| compound | symmetry | case | theory | result |
|---|---|---|---|---|
| Sc₂TiC₃ (scandium titanium carbide) | P3̄m1, trigonal | spin-orbit: if heavy | r2SCAN with the coupling to phonons | Sommerfeld coefficient γ in r2SCAN, with any correction for spin-orbit coupling 10.25 mJ/(mol K²) |
| Ti₄ZnC₂As | P6̄m2, hexagonal | - | r2SCAN meta-GGA | interband ε2 (0.5 eV) 91; interband ε2 (0.75 eV) 47; interband ε2 (1 eV) 31; interband ε2 (1.25 eV) 18; interband ε2 (1.5 eV) 17; interband ε2 (2 eV) 15 |
| La3BiS6 | Cmc21 | - | r2SCAN+rVV10 | calculated least direct gap with spin-orbit coupling 1.69 eV |
| TiTa₂Ge₆ (titanium tantalum germanide) | C222, orthorhombic | - | DFT (PBEsol) | calculated band gap 0.00 eV |
| NaRuO₃ (sodium ruthenium oxide) | R3̄c, rhombohedral | - | DFT-LDA | density of states within about 0.2 eV of the Fermi level 0.815 states/eV per atom; largest spin moment on one atom 0.288 μB |
| Sc₂Se₃ (scandium selenide) | P3̄1c, trigonal | - | r2SCAN meta-GGA | elastic constant (C11) 103 GPa; elastic constant (C12) 30.5 GPa; elastic constant (C13) 31.7 GPa; elastic constant (C33) 94.7 GPa; elastic constant (C44) 32.5 GPa; elastic constant (C15) 0.0 GPa |
| BaAgSeF | P4/nmm | - | the Bethe-Salpeter equation for an X-ray absorption spectrum (on r2SCAN's bands) | cross-section at the first peak of the F K edge by the Bethe-Salpeter equation 0.89 Mb |
| DyCuPb | P63mc | - | r2SCAN meta-GGA | states at Fermi level with spin-orbit coupling 0.12 per eV per atom |